DFT results

Task: estimate the DFT-r2SCAN result for La2NiGaSi2 (space group No. 25).
Answer: magnetic moment per formula unit 0.00 μB

Q: What does PBEsol+SOC give for Ba3IrO6 (space group No. 12) (remark: other calculations of this phase find no net moment)?
A: The magnetic moment per formula unit is 2.38 μB.

Q: What does r2SCANh give for K2AgF6 (space group C2/m)?
A: The magnetic moment per formula unit is 0.00 μB.

Q: What does DFT-PBE give for BaBe2Ge2 (space group No. 139)?
A: The magnetic moment per formula unit is 0.00 μB.

Q: What does DFT-r2SCAN give for CsKAu2 (space group No. 15)?
A: The magnetic moment per formula unit is 0.00 μB.

Task: estimate the DFT-r2SCAN result for Ta9N4 (space group No. 166).
Answer: magnetic moment per formula unit 0.00 μB

Task: estimate the rMS-RPBEl result for uranium dibismuthide (UBi2) (space group No. 129) (remark: not the ground state).
Answer: magnetic moment per formula unit 2.10 μB

Q: What does r2SCAN+U give for Cu3Ru4O12 (space group No. 204)?
A: The magnetic moment per formula unit is 7.00 μB.

Task: estimate the DFT-r2SCAN result for TiTc2Al (space group No. 225).
Answer: magnetic moment per formula unit 0.00 μB

Q: What does r2SCAN+rVV10 give for Na2SrSnSe4 (space group No. 121)?
A: The magnetic moment per formula unit is 0.00 μB.

Task: estimate the DFT-r2SCAN result for LiBe3AlO5 (space group No. 186).
Answer: magnetic moment per formula unit 0.00 μB

Task: estimate the DFT-r2SCAN result for cesium hexaiodostannate double perovskite.
Answer: magnetic moment per formula unit 0.00 μB

Q: What does r2SCAN+rVV10 give for Sr2GaSi (space group No. 38)?
A: The magnetic moment per formula unit is 0.00 μB.

Task: estimate the DFT-r2SCAN result for CaCo2MnO6 (space group No. 63).
Answer: magnetic moment per formula unit 0.00 μB

Q: What does r2SCANh give for Rb6MnInO6 (space group P21) (remark: the magnetic order is undecided)?
A: The magnetic moment per formula unit is 0.00 μB.

Q: What does r2SCAN+rVV10 give for Be(N3)Cl (space group Pnna)?
A: The magnetic moment per formula unit is 0.00 μB.

Task: estimate the PBEsol+SOC result for Mn2SiSe4 (space group No. 121).
Answer: magnetic moment per formula unit 0.00 μB

Task: estimate the DFT (LDA) result for Rh4Co6NiRu (space group P-1) (remark: another spin order may be lower).
Answer: magnetic moment per formula unit 9.55 μB

Q: What does DFT-r2SCAN give for Na2MnO2 (space group No. 15)?
A: The magnetic moment per formula unit is 0.00 μB.

Q: What does DFT (LDA) give for NbMnIrNi (space group Pmmm)?
A: The magnetic moment per formula unit is 2.01 μB.

Q: What does DFT-PBEsol give for Cr2CuRuNi2Ga2 (space group C222) (remark: not the ground state)?
A: The magnetic moment per formula unit is 4.42 μB.

Q: What does DFT-PBEsol give for TiV3O8 (space group No. 21) (remark: another spin order may be lower)?
A: The magnetic moment per formula unit is 2.96 μB.

Q: What does DFT-r2SCAN give for V3Re2Ge (space group No. 194)?
A: The magnetic moment per formula unit is 0.00 μB.

Q: What does DFT-r2SCAN give for ZnB2O4 (space group I-4)?
A: The magnetic moment per formula unit is 0.00 μB.